First-principles data

marcasite FeS2 [Pnnm] / r2SCAN with spin–orbit coupling (remark: The undoped crystal's own electrons and holes change the coefficient by 10 μV/K or more up to 10¹⁸ per cm³ at 900 K, and the second set's often at heavier doping and lower temperature too. Those values hang on the gap, and on giving electrons and holes the same relaxation time. r2SCAN usually makes a gap too narrow. HSE06 gives these bands a gap of 2.23 eV) / intrinsic S at T = 600 K (DOS scattering model): 478 μV/K / intrinsic S at T = 900 K (DOS scattering model): 125 μV/K
CrTa17N9 [Cm] / r²SCAN / elastic shear modulus: 145 GPa / tensile modulus: 372 GPa
In0.4375Al0.5625P/GaAs0.625P0.375 on GaAs(001) / HSE06 with spin–orbit coupling / valence band step from the second layer to the first layer: -0.692 eV / computed energy gap of the first layer: 2.177 eV / computed energy gap of the second layer: 1.605 eV
Mg6Pt3Sn [P4/mmm] / r²SCAN / mass per unit volume: 7.88 g/cc / energy relative to competing phases: 100 meV per atom / cohesive energy of the solid: 3.65 eV per atom / DOS at the Fermi level: 0.31 per eV per atom
Pb3STe3Zn [R3m] / EV93 / reciprocal of the direction-averaged inverse hole effective mass: 0.767 mₑ / median optical transition energy: 3.962 eV
Ca4GdO(BO3)3 [Cm] / r²SCAN (remark: in its own antiferromagnetic order) / total magnetic moment per atom: 0.00 μB per atom
cubic F2Sr [Fm-3m] / HSE06 / computed minimum direct band gap: 9.12 eV
BRh3Zr [Pm-3m], hole carriers / HSE06 with spin–orbit coupling / thermopower at 600 K for a doping level of 1e+18 cm⁻³: -12 μV/K / thermopower at 600 K for a doping level of 1e+19 cm⁻³: -9 μV/K / thermopower at 600 K for a doping level of 1e+20 cm⁻³: 29 μV/K / thermopower at 600 K for a doping level of 1e+21 cm⁻³: 89 μV/K